{"formula": "Rb2MgGeCl6", "sg": "Fm-3m", "xc": "r2SCAN with spin–orbit coupling", "spin-splitting energy ΔE (VB) [meV]": 0.00, "valence-band spin-splitting constant [eV Å]": 0.00, "spin splitting of the conduction band [meV]": 0.00, "spin-splitting coefficient α for conduction electrons [eV Å]": 0.00}
{"formula": "zincalstibite (Zn₂AlSb(OH)₁₂)", "xc": "r2SCAN with spin–orbit coupling", "spin-splitting energy ΔE (VB) [meV]": 0.00, "valence-band spin-splitting constant [eV Å]": 0.00, "spin splitting of the conduction band [meV]": 0.00, "spin-splitting coefficient α for conduction electrons [eV Å]": 0.00}